Calculated properties

MgAlCrO4 spinel [No. 74]
functional: r2SCAN+U and HSE06
maximum polar-mode LO frequency ωLO: 800 cm⁻¹

tetragonal ordered CuIn0.5Al0.5S2 [No. 121]
functional: r²SCAN
maximum polar-mode LO frequency ωLO: 468 cm⁻¹

triclinic YSbO4 [No. 2]
functional: r²SCAN
maximum polar-mode LO frequency ωLO: 800 cm⁻¹

hexagonal Ba2CuZn2P3 [No. 194]
functional: r²SCAN
maximum polar-mode LO frequency ωLO: 292 cm⁻¹

orthorhombic Ba2Mg2B2TeO10 [No. 64]
functional: r²SCAN
maximum polar-mode LO frequency ωLO: 1405 cm⁻¹

Mn4P6ON12 [I-43m]
functional: r2SCAN and HSE06
maximum polar-mode LO frequency ωLO: 1157 cm⁻¹